Computed values

compound & symmetry & system & theory & remark & result \\
\hline
CsCl-type VMn (110) surface & - & VMn-terminated, with VMn beneath & r2SCAN meta-GGA & - & sphere-integrated magnetic moment of the topmost vanadium atoms 2.26 Bohr magnetons; sphere-integrated magnetic moment of the topmost manganese atoms 3.33 Bohr magnetons \\
C$_{28}$H$_{26}$Mn$_2$N$_4$O$_{10}$ (011) surface & P$\bar{1}$ & terminated by H (out of CH), with 2 H (out of C$_3$H$_3$O), 2 H, a half layer of C, C$_3$HO (out of C$_3$H$_3$O), H, C (out of CH) and CHNO beneath & r2SCAN+rVV10 & - & sphere-integrated magnetic moment of the topmost manganese atoms 4.12 Bohr magnetons \\
calcium cobalt germanide CaCo$_2$Ge$_2$ & I4/mmm & (103) slab, Co-terminated, with Ge beneath & r2SCAN meta-GGA & - & sphere-integrated magnetic moment of the topmost cobalt atoms 1.47 Bohr magnetons \\
lanthanum copper oxide La$_4$CuO$_7$ & C2/m & (20$\bar{1}$) slab, O-terminated, with La beneath & r2SCAN meta-GGA & - & sphere-integrated magnetic moment of the topmost copper atoms 0.42 Bohr magnetons \\
titanium niobium sulfide TiNb$_3$S$_6$ & P6$_3$22 & (10$\bar{1}$0) slab, terminated by a half layer of Nb$_2$S$_4$, with TiNb$_2$S$_4$ beneath & r2SCAN meta-GGA & - & sphere-integrated magnetic moment of the topmost titanium atoms 0.09 Bohr magnetons \\
Ni$_3$Mo$_2$O$_8$(SeO$_3$) & P$\bar{1}$ & (010) slab, terminated by a half layer of O, with Se beneath & r2SCAN+U & - & sphere-integrated magnetic moment of the topmost nickel atoms 1.67 Bohr magnetons \\
AgIrSbO$_6$ (10$\bar{1}$0) surface & P$\bar{3}$1c & terminated by Sb (out of IrSb), with a half layer of O, a half layer of O, Ir (out of IrSb) and Ag$_2$O$_4$ beneath & r2SCAN meta-GGA & - & sphere-integrated magnetic moment of the topmost iridium atoms 0.90 Bohr magnetons \\
MnNi$_4$Ga$_3$ intermetallic & R$\bar{3}$m & (0001) slab, terminated by a half layer of Ga, with Ni beneath & r2SCAN meta-GGA & - & sphere-integrated magnetic moment of the topmost nickel atoms 0.27 Bohr magnetons; sphere-integrated magnetic moment of the topmost manganese atoms 3.58 Bohr magnetons \\
AgPdF6 & P-1 & (01-1) surface, ending in F over F and F & r2SCAN meta-GGA & - & sphere-integrated magnetic moment of the topmost silver atoms 0.46 Bohr magnetons \\
iron germanide Fe$_5$Ge & P$\bar{3}$m1 & (10$\bar{1}$0) slab, terminated by 2 Fe, with FeGe beneath & r2SCAN meta-GGA & - & sphere-integrated magnetic moment of the topmost iron atoms 2.84 Bohr magnetons \\
gallium vanadium oxide GaV$_2$O$_6$ & Cm & (010) slab, GaV$_2$O$_6$-terminated, with GaV$_2$O$_6$ beneath & r2SCAN+U & - & sphere-integrated magnetic moment of the topmost vanadium atoms 0.69 Bohr magnetons \\
Ag(AsF$_6$)F (001) surface & Pnma & terminated by 2 F, with F, As (out of AsF$_2$), F, 2 F (out of AsF$_2$) and F beneath & r2SCAN meta-GGA & The electron affinity lies outside the usual range, so it may be wrong & sphere-integrated magnetic moment of the topmost silver atoms 0.46 Bohr magnetons \\
TiBO3 & C2/c & (10-1) surface, ending in O over TiBO & r2SCAN+U & - & sphere-integrated magnetic moment of the topmost titanium atoms 0.70 Bohr magnetons \\
C1b MnRhSb (110) surface & - & MnRhSb-terminated, with MnRhSb beneath & r2SCAN meta-GGA & - & sphere-integrated magnetic moment of the topmost manganese atoms 4.13 Bohr magnetons \\
CoNiAl$_2$ intermetallic & P4/mmm & (102) slab, CoNiAl$_2$-terminated, with CoNiAl$_2$ beneath & r2SCAN meta-GGA & - & sphere-integrated magnetic moment of the topmost cobalt atoms 1.13 Bohr magnetons \\
rhombohedral LaCrO₃ (lanthanum orthochromite) & R3̄c, #167 & (112̄0) face, top layer 2 O, then O & r2SCAN+U & - & sphere-integrated magnetic moment of the topmost chromium atoms 2.27 Bohr magnetons \\
Ta2MoO6 & C2/m & (310) surface, ending in O over O, TaO and Mo & r2SCAN meta-GGA & - & sphere-integrated magnetic moment of the topmost molybdenum atoms 2.41 Bohr magnetons \\
barium strontium manganese selenide BaSrMnSe$_3$ & Pnma & (101) slab, Sr-terminated, with 2 Se and BaSe beneath & r2SCAN+rVV10 & - & sphere-integrated magnetic moment of the topmost manganese atoms 4.12 Bohr magnetons \\
cubic GaV$_4$Se$_8$ (110) surface & - & Se-terminated, with Se and V beneath & r2SCAN meta-GGA & - & sphere-integrated magnetic moment of the topmost vanadium atoms 0.53 Bohr magnetons \\
manganese gallium oxide MnGa$_2$O$_4$ & Fd$\bar{3}$m & (100) slab, terminated by a half layer of Mn, with 2 O beneath & r2SCAN+U & - & sphere-integrated magnetic moment of the topmost manganese atoms 4.02 Bohr magnetons \\
angelellite (Fe$_4$O$_3$(AsO$_4$)$_2$) & - & (10$\bar{2}$) slab, O-terminated, with O beneath & r2SCAN+U & - & sphere-integrated magnetic moment of the topmost iron atoms 3.91 Bohr magnetons \\
Cr3Al4 & I4/mmm & (101) surface, ending in half a plane of Cr over Al and Cr & r2SCAN meta-GGA & - & sphere-integrated magnetic moment of the topmost chromium atoms 3.78 Bohr magnetons \\
K3Cu2F7 & I4/mmm & (101) surface, ending in half a plane of F over CuF, F and K & r2SCAN meta-GGA & - & sphere-integrated magnetic moment of the topmost copper atoms 0.70 Bohr magnetons \\
europium palladium hydride Eu$_2$PdH$_4$ & Pnma & (010) slab, H-terminated, with Eu$_2$PdH$_2$ beneath & r2SCAN meta-GGA & - & sphere-integrated magnetic moment of the topmost europium atoms 6.71 Bohr magnetons \\